We ran DFT (r2SCAN) on an AuSn(1 0 0) slab (space group P21/m, no. 11) (terminated by Sn over Au) and found that its outward displacement of the outermost Sn atoms relative to the slab centre is -0.02 angstrom.
We ran r²SCAN+U on ZrWO4 (space group I41/amd, no. 141) (temperature: 600 K) and found that its phonon thermal conductivity in the a direction inside one 100 nm grain is 6.1 W m-1 K-1, its b-axis lattice thermal conductivity of a single 100 nm grain is 6.1 W m-1 K-1 and its grain-interior phonon thermal conductivity parallel to c at 100 nm grain size is 6.3 W m-1 K-1.
We ran r²SCAN+D3(BJ) on LaYGeMoO8 (space group I-4) and found that its average electronic part of the relative permittivity is 4.330, its directionally averaged long-wavelength refractive index is 2.081 and its birefringence n_∥ − n_⊥ relative to the optic axis is -0.057.
We ran r²SCAN+rVV10 on Pm-3m ScRh3(100) on I4/mmm Rb2CaH4(001) (remark: this method failed a lab check: work of separation) and found that its work per unit area to separate the interface into two free surfaces is 1.16 J/m2.
When alpha-LiUO2(AsO4) is calculated with DFT (r2SCAN), the E(VB) − E(VB−1) is 0.01 eV.
When Na2PSeS2 (space group C2/m, no. 12) is calculated with DFT (r2SCAN), the convex hull distance ΔE_hull is 0.0 meV atom⁻¹, the E_coh is 3.29 eV/atom and the ρ is 2.58 g/cc.
We ran DFT (r2SCAN) on LiBaB3S6 (space group Cc) and found that its single-crystal elastic constant C11 is 57.7 GPa, its single-crystal elastic constant C12 is 19.1 GPa, its single-crystal elastic constant C13 is 15.0 GPa, its single-crystal elastic constant C22 is 55.3 GPa, its single-crystal elastic constant C23 is 13.2 GPa and its single-crystal elastic constant C33 is 22.0 GPa.
When LiCa3OsO6 (space group R-3c, no. 167) (temperature: 300 K) is calculated with DFT (r2SCAN), the phonon thermal conductivity in the a direction inside one 100 nm grain is 2.2 W m-1 K-1, the b-axis lattice thermal conductivity of a single 100 nm grain is 2.2 W m-1 K-1 and the grain-interior phonon thermal conductivity parallel to c at 100 nm grain size is 2.8 W m-1 K-1.
We ran DFT (r2SCAN) on La2SF4 (space group R-3m, no. 166) (temperature: 300 K) and found that its third-order anharmonic force in classically sampled thermal configurations as a percent of the harmonic force is 16, its Γ_4ph as a percentage of Γ_total for heat-carrying phonons is 9 and its percentage of lattice thermal conductivity from wave-like tunnelling is 12.
When hole-type charge carriers in Li6O(PO4)Cl (space group F-43m, no. 216) is calculated with r²SCAN with spin–orbit coupling (remark: The holes are so heavy that they may hop rather than move in bands, which the calculation assumes), the Seebeck coefficient at 600 K and a carrier concentration of 1e+18 cm⁻³ is 960 uV/K, the Seebeck coefficient at 600 K and a carrier concentration of 1e+19 cm⁻³ is 762 uV/K, the Seebeck coefficient at 600 K and a carrier concentration of 1e+20 cm⁻³ is 564 uV/K and the Seebeck coefficient at 600 K and a carrier concentration of 1e+21 cm⁻³ is 366 uV/K.
When Zr4BN3 (space group Pm-3m, no. 221) is calculated with AM05, the volume per atom is 12.3 A^3/atom.
When 53.6TiO2-37.2GeO2-9.3Al2O3 glass (mol%) is calculated with r²SCAN+rVV10 (remark: a learned potential made the glass), the mass density is 3.86 g/cc.